DFT results

CuAu-type In0.5Ga0.5As / hybrid HSE06, Reuss's bound at 300 K / Reuss bound on the bulk modulus at 300 K calculated with the HSE06 hybrid functional: 62.4 GPa